DFT results

Crystal, Symmetry, Theory, Calculated VBM–CBM gap [eV]
Ga5P3Se3, "Pmm2, No. 25", HSE06 hybrid DFT, 1.6